Calculated properties

With DFT-r2SCAN, we obtain for Ni₂PdRu (P4/mmm, No. 123) an absorption cross section per unit volume of a small sphere in water from 400 to 700 nm of 8.7 μm²/μm³ and an absorption cross section per unit volume of a small sphere in water from 700 to 1350 nm of 1.8 μm²/μm³.

With DFT-r2SCAN, we obtain for Lu3Pd4 (R-3) an absorption cross section per unit volume of a small sphere in water from 400 to 700 nm of 24 μm²/μm³ and an absorption cross section per unit volume of a small sphere in water from 700 to 1350 nm of 5.1 μm²/μm³.

With DFT-r2SCAN, we obtain for Ba3Pd2Au4 (C2/m) an absorption cross section per unit volume of a small sphere in water from 400 to 700 nm of 19 μm²/μm³ and an absorption cross section per unit volume of a small sphere in water from 700 to 1350 nm of 7.6 μm²/μm³.

Calculations on ZnIn6Ga (Amm2) with DFT-r2SCAN yield an absorption cross section per unit volume of a small sphere in water from 400 to 700 nm of 3.5 μm²/μm³ and an absorption cross section per unit volume of a small sphere in water from 700 to 1350 nm of 0.95 μm²/μm³.

Calculations on AgBr₉Cs₃Pb₂ (P3̄m1, No. 164) with r²SCAN+rVV10 yield an absorption cross section per unit volume of a small sphere in water from 400 to 700 nm of 3.1 μm²/μm³ and an absorption cross section per unit volume of a small sphere in water from 700 to 1350 nm of 9.4 μm²/μm³.

With DFT-r2SCAN, we obtain for Al₇La₂Ni (I4₁md, No. 109) an absorption cross section per unit volume of a small sphere in water from 400 to 700 nm of 12 μm²/μm³ and an absorption cross section per unit volume of a small sphere in water from 700 to 1350 nm of 4.2 μm²/μm³.

With DFT-r2SCAN, we obtain for Al₃Cu₄ (R3̄, No. 148) an absorption cross section per unit volume of a small sphere in water from 400 to 700 nm of 9.4 μm²/μm³ and an absorption cross section per unit volume of a small sphere in water from 700 to 1350 nm of 4.5 μm²/μm³.

With DFT-r2SCAN, we obtain for La2PtGa7 (P4mm) an absorption cross section per unit volume of a small sphere in water from 400 to 700 nm of 12 μm²/μm³ and an absorption cross section per unit volume of a small sphere in water from 700 to 1350 nm of 4.3 μm²/μm³.

Calculations on AgAuZn (P6̄m2, No. 187) with DFT-r2SCAN yield an absorption cross section per unit volume of a small sphere in water from 400 to 700 nm of 25 μm²/μm³ and an absorption cross section per unit volume of a small sphere in water from 700 to 1350 nm of 2.5 μm²/μm³.

With DFT-r2SCAN, we obtain for Ag₂CaMg (R3̄m, No. 166) an absorption cross section per unit volume of a small sphere in water from 400 to 700 nm of 37 μm²/μm³ and an absorption cross section per unit volume of a small sphere in water from 700 to 1350 nm of 3.7 μm²/μm³.

With DFT-r2SCAN, we obtain for LaP₃Ru₄ (P4/mmm, No. 123) an absorption cross section per unit volume of a small sphere in water from 400 to 700 nm of 15 μm²/μm³ and an absorption cross section per unit volume of a small sphere in water from 700 to 1350 nm of 7.2 μm²/μm³.

With DFT-r2SCAN, we obtain for V2MoB4 (Immm) an absorption cross section per unit volume of a small sphere in water from 400 to 700 nm of 14 μm²/μm³ and an absorption cross section per unit volume of a small sphere in water from 700 to 1350 nm of 4.9 μm²/μm³.

With DFT-r2SCAN, we obtain for Sr3Ir3Ga8 (Immm) an absorption cross section per unit volume of a small sphere in water from 400 to 700 nm of 17 μm²/μm³ and an absorption cross section per unit volume of a small sphere in water from 700 to 1350 nm of 6.2 μm²/μm³.

With DFT-r2SCAN, we obtain for Al₂Cu₄La₃ (C2/m, No. 12) an absorption cross section per unit volume of a small sphere in water from 400 to 700 nm of 23 μm²/μm³ and an absorption cross section per unit volume of a small sphere in water from 700 to 1350 nm of 4.4 μm²/μm³.

Calculations on MgPd6Sb (P4/mmm) with DFT-r2SCAN yield an absorption cross section per unit volume of a small sphere in water from 400 to 700 nm of 15 μm²/μm³ and an absorption cross section per unit volume of a small sphere in water from 700 to 1350 nm of 3.5 μm²/μm³.

With DFT-r2SCAN, we obtain for BiN₂SnTi₄ (P6̄m2, No. 187) an absorption cross section per unit volume of a small sphere in water from 400 to 700 nm of 17 μm²/μm³ and an absorption cross section per unit volume of a small sphere in water from 700 to 1350 nm of 4.8 μm²/μm³.

Calculations on AlMg₂Ni₃ (R3̄m, No. 166) with DFT-r2SCAN yield an absorption cross section per unit volume of a small sphere in water from 400 to 700 nm of 21 μm²/μm³ and an absorption cross section per unit volume of a small sphere in water from 700 to 1350 nm of 4.0 μm²/μm³.

With DFT-r2SCAN, we obtain for CaNiSi (P2₁/c, No. 14) an absorption cross section per unit volume of a small sphere in water from 400 to 700 nm of 21 μm²/μm³ and an absorption cross section per unit volume of a small sphere in water from 700 to 1350 nm of 5.8 μm²/μm³.

With DFT-r2SCAN, we obtain for BaIn₂Pd₃ (Cmcm, No. 63) an absorption cross section per unit volume of a small sphere in water from 400 to 700 nm of 26 μm²/μm³ and an absorption cross section per unit volume of a small sphere in water from 700 to 1350 nm of 4.8 μm²/μm³.

Calculations on Ag₃Sn₄ (C2/m, No. 12) with DFT-r2SCAN yield an absorption cross section per unit volume of a small sphere in water from 400 to 700 nm of 12 μm²/μm³ and an absorption cross section per unit volume of a small sphere in water from 700 to 1350 nm of 2.3 μm²/μm³.

With DFT-r2SCAN, we obtain for AlGaPd₄Sc₂ (P4/mmm, No. 123) an absorption cross section per unit volume of a small sphere in water from 400 to 700 nm of 26 μm²/μm³ and an absorption cross section per unit volume of a small sphere in water from 700 to 1350 nm of 5.1 μm²/μm³.

With DFT-r2SCAN, we obtain for InPdSn (Fmmm, No. 69) an absorption cross section per unit volume of a small sphere in water from 400 to 700 nm of 14 μm²/μm³ and an absorption cross section per unit volume of a small sphere in water from 700 to 1350 nm of 3.8 μm²/μm³.

Calculations on AgIn₃Sn (Fmmm, No. 69) with DFT-r2SCAN yield an absorption cross section per unit volume of a small sphere in water from 400 to 700 nm of 6.2 μm²/μm³ and an absorption cross section per unit volume of a small sphere in water from 700 to 1350 nm of 1.4 μm²/μm³.

Calculations on La₅N₂Sn₂ (P4/mmm, No. 123) with r²SCAN+rVV10 yield an absorption cross section per unit volume of a small sphere in water from 400 to 700 nm of 13 μm²/μm³ and an absorption cross section per unit volume of a small sphere in water from 700 to 1350 nm of 5.0 μm²/μm³.